Simulation summary

SiGe (space group Cm) by PET-MAD-S 1.6 (machine-learned potential) => cell volume 256.8 Å³, number of atoms in the cell 12, volume per atom 21.40 Å³
K2PbBr6 (space group P4/mnc, tetragonal) by PET-MAD-S 1.6 (machine-learned potential) => cell volume 613.3 Å³, number of formula units Z 2, volume per atom 34.07 Å³
Ti2TaVGe2Si6 (space group C2, monoclinic) by DFT (PBEsol) => cell volume (24 atoms) 335.6 Å³
InBi (space group P-6m2, hexagonal) by DFT (PBEsol) => cell volume 62.76 Å³, number of formula units Z 1
InGeF7 (space group P21) by r2SCAN meta-GGA => cell volume (18 atoms) 219.8 Å³
Nb5Si2 (space group Fmmm, orthorhombic) by r2SCAN meta-GGA => cell volume (Z = 12) 1399 Å³, volume per atom 16.66 Å³
Ca2LaInS4 (space group Cmmm, orthorhombic) by DFT (PBEsol) => cell volume (Z = 2) 402.2 Å³
beta-Nb2N (space group P-31m, trigonal) by PET-OMat-S (machine-learned potential) => cell volume 124.2 Å³, number of formula units Z 3
Cd2SnPbP4 (space group I-4, tetragonal) by PBEsol+D3 => cell volume 400.5 Å³, number of atoms in the cell 16
CaAlGaSe4 (space group Ama2, orthorhombic) by MACE-MPA-0 (machine-learned potential) => cell volume (Z = 4) 734.3 Å³
Cs (space group P63/mmc) by CHGNet 0.3.0 (machine-learned potential) => cell volume (2 atoms) 238.4 Å³, volume per atom 119.2 Å³
Cr2Mn2Ir3Pt (space group P-4m2) by r2SCAN meta-GGA => cell volume (8 atoms) 110.5 Å³
tetragonal SrMoO4 by r2SCAN meta-GGA => cell volume 350.9 Å³, number of formula units Z 4
TaSb (space group P63/mmc, hexagonal) by r²SCAN+rVV10 => cell volume 82.68 Å³, number of formula units Z 2
Ca4Sn2S3O5 (space group Pm, monoclinic) by HSE06 hybrid DFT => cell volume 244.3 Å³, number of atoms in the cell 14
MnCu2Zn (space group Fm-3m, cubic) by r2SCAN meta-GGA => cell volume (16 atoms) 204.2 Å³
GaC (space group C2, monoclinic) by r²SCAN+rVV10 => cell volume (Z = 72) 1990 Å³
baryte (BaSO4) by PBEsol, at 300 K with vibrations, on the crystal relaxed again in that => cell volume (Z = 4) 350.6 Å³
TiSiAs (space group Pnma, orthorhombic) by r2SCAN meta-GGA => cell volume 189.8 Å³, number of formula units Z 4
PbSnZr2O6 (space group P4/mmm, tetragonal) by DFT (PBEsol) => cell volume (10 atoms) 141.4 Å³, volume per atom 14.14 Å³
Sn7Ge4Si (space group P3m1, trigonal) by GFN1-xTB (tight binding) => cell volume 350.7 Å³, number of atoms in the cell 12
NiMnSnS4 (space group P2/m, monoclinic) by r2SCAN meta-GGA => cell volume 130.9 Å³, number of formula units Z 1
BaY2CuO5 (space group Pnma) by DFT-LDA => cell volume (36 atoms) 466.9 Å³
Mg2PBr (space group P-6m2, hexagonal) by AM05 => cell volume (4 atoms) 100.1 Å³
NaInO2 (space group R-3m, rhombohedral) by DFT (PBEsol) => cell volume (hexagonal axes) 182.2 Å³, number of atoms in the cell 12
Mg3HfTi2Ni6 (space group Cmmm, orthorhombic) by r2SCAN meta-GGA => cell volume (24 atoms) 343.6 Å³, volume per atom 14.31 Å³
InAg3 (space group I4/mmm) by optB88-vdW => cell volume (Z = 2) 152.0 Å³, volume per atom 19.00 Å³
CdZn4S5 (space group I-4) by HSE06+D3 => cell volume (20 atoms) 403.4 Å³
SnPbTe2 (space group P4/mmm, tetragonal) by PET-OMAD-S (machine-learned potential) => cell volume (Z = 1) 129.2 Å³
Pd3AgCu2 (space group P4/mmm) by HSE06 hybrid DFT => cell volume 86.76 Å³, number of atoms in the cell 6
β-V2O5 (space group P21/m, monoclinic) by PET-MAD-S 1.6+D3(BJ) (machine-learned potential) => cell volume 156.8 Å³, number of formula units Z 2, volume per atom 11.20 Å³
L12 FePd3 (space group Pm-3m) by MACE-MPA-0 (machine-learned potential) => cell volume (Z = 1) 59.22 Å³, volume per atom 14.80 Å³